First-principles data

Within r2SCAN meta-GGA, orthorhombic TaRu intermetallic (Cmmm) is found to have a color coordinate L* of 78, a redness (a*) of 1, a yellowness (b*) of -1 and a metric chroma C*_ab of 2.
CaCu5-type SrCu5 was studied in r2SCAN meta-GGA, where its real part of the dielectric function at 633 nm equals -7.8 and its ε″(633 nm) equals 9.6.